crystal  symmetry  theory  result
monoclinic Cu2ZrTe2Se  C2/m  HSE06 + SOC  300 K conductivity-to-relaxation-time ratio (undoped) 1.7e-05 ×10¹⁸ per Ω m s; 600 K conductivity-to-relaxation-time ratio (undoped) 0.015 ×10¹⁸ per Ω m s; 900 K conductivity-to-relaxation-time ratio (undoped) 0.18 ×10¹⁸ per Ω m s
monoclinic SiTe  Cm  HSE06 + SOC  conductivity-to-relaxation-time ratio (undoped, most conductive direction, 600 K) 0.0033 ×10¹⁸ per Ω m s; conductivity-to-relaxation-time ratio (undoped, most conductive direction, 900 K) 0.12 ×10¹⁸ per Ω m s; electrical conductivity divided by relaxation time (undoped, second-best conducting axis, 600 K) 0.00092 ×10¹⁸ per Ω m s; electrical conductivity divided by relaxation time (undoped, second-best conducting axis, 900 K) 0.033 ×10¹⁸ per Ω m s; undoped conductivity-to-relaxation-time ratio in the third most conductive principal direction at 600 K 0.00022 ×10¹⁸ per Ω m s; undoped conductivity-to-relaxation-time ratio in the third most conductive principal direction at 900 K 0.0080 ×10¹⁸ per Ω m s
triclinic zinc aluminum boride (ZnAl2B28)  P1  HSE06 + SOC  600 K conductivity-to-relaxation-time ratio (undoped) 4e-05 ×10¹⁸ per Ω m s; 900 K conductivity-to-relaxation-time ratio (undoped) 0.0039 ×10¹⁸ per Ω m s